First-principles data

LaBiS3 (#11) by r2SCAN + SOC (remark: The undoped crystal's own electrons and holes change the coefficient by 10 μV/K or more up to 10¹⁸ per cm³ at 900 K, and the second set's often at heavier doping and lower temperature too. Those values hang on the gap, and on giving electrons and holes the same relaxation time. r2SCAN usually makes a gap too narrow. HSE06 gives these bands a gap of 1.32 eV) → undoped Seebeck coefficient (best conducting, 600 K) -639 μV/K, undoped Seebeck coefficient (best conducting, 900 K) -443 μV/K, undoped Seebeck coefficient (second, 600 K) 174 μV/K, undoped Seebeck coefficient (second, 900 K) 278 μV/K, undoped Seebeck coefficient (third, 600 K) -71 μV/K, undoped Seebeck coefficient (third, 900 K) -50 μV/K
Co15B16As (Cm), dilute As solute by r2SCAN meta-GGA (remark: with the As on B) → heat of solution of the dopant 3.15 eV, heat of solution of the dopant at saturation 3.57 eV, change of volume by one atom of the dopant 10.7 Å³, binding energy of the dopant with a vacancy 1.82 eV